{"compound": "CaPtO₃(010) [Cmcm]/GeSe(100) [Pnma] interface", "method": "r²SCAN+rVV10", "interfacial work of separation [J m⁻²]": 1.19, "minimum interfacial distance [Å]": 1.87, "interface dipole [eV]": -3.21}
{"compound": "AlNiCu", "space_group": "P4mm", "method": "SevenNet-0 (machine-learned potential)", "remark": "without LO-TO splitting", "highest phonon wavenumber at q = 0 (without LO–TO splitting) [cm-1]": 355}
{"compound": "Ba2BiCu4O8", "space_group": "Cmmm", "method": "r²SCAN+U", "largest on-site spin moment (sphere-integrated) [μ_B]": 0.60}
{"compound": "Sc2Ir6P", "space_group": "Fm-3m", "method": "r2SCAN", "400–700 nm absorption cross section per volume of a sphere in water in the small-particle limit [μm²/μm³]": 9.7, "700–1350 nm absorption cross section per volume of a sphere in water in the small-particle limit [μm²/μm³]": 3.4}